Calculated properties

| formula | symmetry | system | method | remark | result |
|---|---|---|---|---|---|
| Li2SrHfCl8 | P-1 | - | r2SCAN+rVV10 shifted to the HSE06 gap | - | static refractive index n(0) 1.73; optical permittivity ε<sub>opt</sub> 2.99; refractive index at 589 nm 1.76; static electronic birefringence 0.040; birefringence (λ = 589 nm) 0.045; Abbe's number 35 |
| chalcopyrite BeSnAs<sub>2</sub> | - | - | HSE06 hybrid DFT | - | atomic volume 22.0 Å³ per atom |
| LuY3O6 | C2 | at 600 K | r2SCAN meta-GGA | - | κ<sub>L</sub> along a in a single 100 nm grain 3.3 W/mK; b-axis lattice thermal conductivity of a single 100 nm grain 3.1 W/mK; intragrain lattice thermal conductivity along c for a grain size of 100 nm 3.1 W/mK |
| Rb<sub>4</sub>V<sub>6</sub>O<sub>12</sub>(TeO<sub>6</sub>)(TeO<sub>3</sub>)<sub>2</sub> | R-3c, rhombohedral | - | r2SCAN meta-GGA | - | energy above the convex hull 0.0 meV per atom; E<sub>coh</sub> per atom 5.01 eV per atom; density 3.86 g/cc; E<sub>form</sub> (SOC) -2.142 eV per atom |
| intermetallic MnPt<sub>6</sub>In | P4/mmm, tetragonal | - | r2SCAN meta-GGA | - | CIELAB lightness L* 82; color coordinate a* 1; b* (CIELAB color) -4; chroma (C*<sub>ab</sub>) 5 |
| Si5Ge3Sn2 | Cm | -0.75% uniaxial strain along [001] | GFN1-xTB (tight binding) | - | E<sub>strain</sub> 0.465 meV per atom; stress along the uniaxial loading direction (positive for tension) -0.830 GPa |
| CsInH | R-3m | - | r2SCAN+rVV10 | - | unscreened plasma frequency 0.55 eV; v<sub>F</sub>,rms 4.31 ×10⁵ m/s; figure of merit ρ<sub>0λ</sub> 966 ×10⁻¹⁶ Ω m²; minimum unscreened plasma frequency 0.07 eV; largest principal plasma frequency 0.67 eV; ρ<sub>0λ</sub> along the best axis 654 ×10⁻¹⁶ Ω m² |
| BiMnGaO<sub>5</sub> (bismuth manganese gallium oxide) | Pbam, orthorhombic | - | r2SCAN+U | - | calculated band gap E<sub>g</sub> 1.38 eV |
| Hf<sub>2</sub>TiInC (hafnium titanium indium carbide) | P4/mmm, tetragonal | neutral C vacancy, pure-element reservoirs, 30-atom supercell | MACE-MPA-0 (machine-learned potential) | - | defect formation energy 2.04 eV |
| Sc2MgAl | Fm-3m | - | r2SCAN meta-GGA | - | ε<sub>2</sub> at 3 eV excluding the intraband (Drude) term 11; ε<sub>2</sub> at 5 eV excluding the intraband (Drude) term 7.1 |
| Y<sub>2</sub>FeSi<sub>4</sub> (yttrium iron silicide) | Amm2, orthorhombic | - | r2SCAN meta-GGA | - | formation energy -0.57 eV per atom |
| intermetallic YAgIn | P6<sub>3</sub>/mmc, hexagonal | - | r2SCAN meta-GGA | - | electric field gradient (EFG) V<sub>zz</sub> at yttrium nuclei -2.16 ×10²¹ V/m²; EFG asymmetry parameter η at the Y site 0.00; electric field gradient (EFG) V<sub>zz</sub> at silver nuclei 9.46 ×10²¹ V/m²; EFG asymmetry parameter η at the Ag site 0.00; electric field gradient (EFG) V<sub>zz</sub> at indium nuclei 18.6 ×10²¹ V/m²; EFG asymmetry parameter η at the In site 0.00 |
| In<sub>4</sub>Se<sub>3</sub>S | Pmm2, orthorhombic | Ge replacing In (site 4 of 4), 1/16 substitution | HSE06+D3(BJ) | - | calculated energy gap between occupied and unoccupied states 0.000 eV |
| intermetallic Sc<sub>2</sub>Pd<sub>3</sub>Zn | P-3m1, trigonal | - | r2SCAN meta-GGA | - | worst-axis ρ<sub>0λ</sub> 13.6 ×10⁻¹⁶ Ω m² |
| CdZnB<sub>2</sub>As<sub>4</sub> | I-42m, tetragonal | (1 1 4) surface plane | r2SCAN+rVV10 | - | surface energy 0.87 J m⁻² |
| La2Rh3Au | R-3m | - | r2SCAN meta-GGA | - | reflectance at 450 nm 53 %; reflectance at 550 nm 53 %; reflectance at 633 nm 60 %; reflectance at 650 nm 62 % |
| Zr2O(PO4)2 | Cmce | - | HSE06 hybrid DFT | - | optical permittivity ε<sub>opt</sub> 3.12; refraction index 1.77; double refraction 0.134; reflectance R (hν < E<sub>g</sub>) 0.077; electronic polarisability 17.1 Å³ per formula unit |
| AuHf<sub>3</sub>N<sub>2</sub> (gold hafnium nitride) | P6<sub>3</sub>/mmc, hexagonal | - | r2SCAN meta-GGA | - | CIELAB lightness L* 80; color coordinate a* 0.00; b* (CIELAB color) 8; chroma (C*<sub>ab</sub>) 8 |
| Sr₂OIBr | Ima2, orthorhombic | biaxially strained by -0.75% in the (100) plane | DFT (PBEsol) | - | atomic volume 28.5 Å³ per atom |
| Ba2Pt3 | Cmce | - | r2SCAN meta-GGA | - | magnetic moment 0.00 μB/atom |
| YAu2In2 | Pmmn | - | r2SCAN meta-GGA | - | optical dielectric constant (real part, 633 nm) -7.3; imaginary dielectric function ε<sub>2</sub>(633 nm) 29 |
| Zr<sub>5</sub>SnSi<sub>2</sub> (zirconium tin silicide) | I4/mcm, tetragonal | - | r2SCAN meta-GGA | - | orbital-resolved DOS at E<sub>F</sub> for Zr 4d (eV⁻¹ per Zr atom) 1.09; orbital-resolved DOS at E<sub>F</sub> for Sn 5s (eV⁻¹ per Sn atom) 0.013; orbital-resolved DOS at E<sub>F</sub> for Sn 5p (eV⁻¹ per Sn atom) 0.14; orbital-resolved DOS at E<sub>F</sub> for Si 3p (eV⁻¹ per Si atom) 0.14 |
| AgP<sub>3</sub>Se<sub>6</sub> | C2, monoclinic | - | r2SCAN meta-GGA | signs depend on the cell's orientation | second-order non-linear optical coefficient d22 113 pm/V; second-order non-linear optical coefficient d16 36.9 pm/V; second-order non-linear optical coefficient d14 18.5 pm/V; second-order non-linear optical coefficient d23 -13.1 pm/V |
| intermetallic Zr<sub>4</sub>Co<sub>2</sub>In<sub>4</sub>Sn | P2/m, monoclinic | - | r2SCAN meta-GGA | - | K<sub>0</sub> 101 GPa |
| YMn2Ga2 | I4/mmm | - | HSE06 hybrid DFT | not the ground state | lowest optical-branch frequency at the BZ center (negative for an imaginary mode) 116.0 cm-1 |
| zircon-type SmAsO<sub>4</sub> | - | T = 300 K | r2SCAN meta-GGA | - | cubic anharmonic force as a percentage of the harmonic force at classical thermal displacements 15; four-phonon percentage of the total scattering rate of heat-carrying phonons 5; percentage of lattice thermal conductivity from wave-like tunnelling 3 |
| intermetallic SrAg<sub>11</sub>Zn | C2/m, monoclinic | - | r2SCAN meta-GGA | - | optical dielectric constant (real part, 633 nm) -18; imaginary dielectric function ε<sub>2</sub>(633 nm) 6.9 |
| Ba<sub>2</sub>AgSi<sub>3</sub> (barium silver silicide) | Fddd, orthorhombic | In replacing Si, Wyck. 32h, x/a = 0.11, y/b = 0.3, z/c = 0.88 | r2SCAN with HSE06 band edges | - | (−/0) level relative to the valence band maximum 0.06 eV; (−/0) level's depth below the conduction band minimum 0.11 eV |
| MnFe<sub>3</sub>B<sub>2</sub> (manganese iron boride) | Fmm2, orthorhombic | - | r2SCAN meta-GGA | - | density 7.24 g/cc; energy above the lowest-energy combination of other phases 40 meV per atom; E<sub>coh</sub> per atom 5.17 eV per atom; D(E<sub>F</sub>) 0.51 per eV per atom |
| KSnAsS5 | Pbam | - | r2SCAN+rVV10 shifted to the HSE06 gap | - | static refractive index n(0) 2.39; optical permittivity ε<sub>opt</sub> 5.73; refractive index at 589 nm 2.58; static electronic birefringence 0.024; birefringence (λ = 589 nm) 0.021; direct-transition absorption onset at α = 1 × 10⁴ cm⁻¹ 2.67 eV |
| MnRh4Zn2Sn | P4/mmm | 119Sn Mössbauer spectrum | r2SCAN meta-GGA | - | Sn Mössbauer shift δ (w.r.t. CaSnO<sub>3</sub> or SnO<sub>2</sub>) 1.29 mm/s; quadrupole splitting ΔE<sub>Q</sub> of Sn -0.09 mm/s; electric field gradient (EFG) V<sub>zz</sub> at tin nuclei 0.98 ×10²¹ V/m²; EFG asymmetry parameter η at the Sn site 0.66 |
| SrNi<sub>2</sub>Te<sub>3</sub>O<sub>8</sub>Cl<sub>2</sub> | P2<sub>1</sub>/c, monoclinic | - | r2SCAN+U+rVV10 | - | electric field gradient (EFG) V<sub>zz</sub> at strontium nuclei 3.70 ×10²¹ V/m²; EFG asymmetry parameter η at the Sr site 0.64; magnitude of the Sr quadrupole coupling constant 27.3 MHz; highest nuclear quadrupole resonance frequency of strontium 4.39 MHz |